First-principles data

formula & symmetry & case & functional & remark & result \\
\hline
WSnO$_4$ & P2$_1$/c & negative charge carriers (e⁻) & r²SCAN + spin-orbit coupling & - & thermoelectric power at 300 K and a carrier density of 1e+18 cm⁻³ -686 uV/K; thermoelectric power at 300 K and a carrier density of 1e+19 cm⁻³ -487 uV/K; thermoelectric power at 300 K and a carrier density of 1e+20 cm⁻³ -290 uV/K; thermoelectric power at 300 K and a carrier density of 1e+21 cm⁻³ -99 uV/K \\
AuSrBaP & F$\bar{4}$3m & negative charge carriers (e⁻) & HSE06 + spin-orbit coupling & - & thermoelectric power at 300 K and a carrier density of 1e+18 cm⁻³ -476 uV/K; thermoelectric power at 300 K and a carrier density of 1e+19 cm⁻³ -281 uV/K; thermoelectric power at 300 K and a carrier density of 1e+20 cm⁻³ -112 uV/K; thermoelectric power at 300 K and a carrier density of 1e+21 cm⁻³ -33 uV/K \\
NaMg(SO4)F·2H2O & P21/m & holes & HSE06 + spin-orbit coupling & The holes are so heavy that they may hop rather than move in bands, which the calculation assumes & thermoelectric power at 300 K and a carrier density of 1e+18 cm⁻³ 746 uV/K; thermoelectric power at 300 K and a carrier density of 1e+19 cm⁻³ 547 uV/K; thermoelectric power at 300 K and a carrier density of 1e+20 cm⁻³ 350 uV/K; thermoelectric power at 300 K and a carrier density of 1e+21 cm⁻³ 158 uV/K \\
Cd4TeSe2S & I-42m & electrons & HSE06 + spin-orbit coupling & - & thermoelectric power at 300 K and a carrier density of 1e+18 cm⁻³ -226 uV/K; thermoelectric power at 300 K and a carrier density of 1e+19 cm⁻³ -78 uV/K; thermoelectric power at 300 K and a carrier density of 1e+20 cm⁻³ -22 uV/K \\
NbTbBa$_2$O$_6$ & I4/m & negative charge carriers (e⁻) & r²SCAN + spin-orbit coupling & - & thermoelectric power at 300 K and a carrier density of 1e+18 cm⁻³ -655 uV/K; thermoelectric power at 300 K and a carrier density of 1e+19 cm⁻³ -456 uV/K; thermoelectric power at 300 K and a carrier density of 1e+20 cm⁻³ -260 uV/K; thermoelectric power at 300 K and a carrier density of 1e+21 cm⁻³ -89 uV/K \\
Ca2LaSbO6 & P21/c & electrons & HSE06 + spin-orbit coupling & - & thermoelectric power at 300 K and a carrier density of 1e+18 cm⁻³ -467 uV/K; thermoelectric power at 300 K and a carrier density of 1e+19 cm⁻³ -273 uV/K; thermoelectric power at 300 K and a carrier density of 1e+20 cm⁻³ -113 uV/K; thermoelectric power at 300 K and a carrier density of 1e+21 cm⁻³ -63 uV/K \\